The (110) surface of CsAuC2 (space group P4/mmm) (16.7 Å film) was studied in PBEsol, where its γ_surf equals 0.1 J/m².
The (10-10) surface of BaIrAl9 (space group P63/mmc) (ending in half a plane of Ba over Al) was studied in r2SCAN, where its γ_surf equals 1.0 J/m².
The (10-11) surface plane of trigonal Fe2Zn intermetallic (space group P-3m1) was studied in r2SCAN+rVV10, where its γ_surf equals 2.3 J/m².
Within r2SCAN, a L10 PdAg(0 0 1) slab is found to have a γ_surf of 1.4 J/m².
a monoclinic Nb3Se5Cl7(1 0 -1) slab (space group P21/m) (outermost layer 3 Se, subsurface Cl) was studied in r2SCAN+rVV10, where its γ_surf equals 0.1 J/m².
a rhombohedral ordered ScSe0.8S0.2(10-17) slab (space group R-3m) was studied in r2SCAN, where its γ_surf equals 0.6 J/m².
The (10-10) surface plane of hexagonal PdAu3Cu2In3 intermetallic (space group P-62m) (d_slab = 6.6 Å) was studied in HSE06 (remark: doubtful: it includes the strain energy of another functional's geometry), where its γ_surf equals 1.0 J/m².
a M'-LuTaO4(1 1 -1) slab (space group P2/c) (outermost layer O, subsurface O, O and TaO) was studied in r2SCAN, where its γ_surf equals 1.0 J/m².